Computed values

We ran WC on AlIrCoTa [Pmmm] (remark: another spin order may be lower) and found that its net magnetic moment is 0.52 μB per formula unit.
We ran PBE on Al20V2La [Fd-3m] and found that its net magnetic moment is 0.00 μB per formula unit.